First-principles data

AgScSi$_2$O$_6$ [C2/c], calculated at 600 K
functional: DFT-r2SCAN
median free path (heat carriers): 1.2 nm
median speed (heat carriers): 2.3 km/s
median lifetime (heat carriers): 0.51 ps

MgMn$_2$O$_4$ [Imma], calculated at 300 K
functional: r2SCAN+U
median free path (heat carriers): 71 nm
median speed (heat carriers): 3.8 km/s
median lifetime (heat carriers): 17 ps

MgBe2Te3 [Cc], at 600 K
functional: r2SCAN+rVV10
median free path (heat carriers): 52 nm
median speed (heat carriers): 2.1 km/s
median lifetime (heat carriers): 23 ps

Ba$_2$Zn$_2$Ga$_2$Cr$_7$Sn$_2$O$_{22}$ [P-3m1], calculated at 300 K
functional: r2SCAN+U
median free path (heat carriers): 49 nm
median speed (heat carriers): 3.1 km/s
median lifetime (heat carriers): 13 ps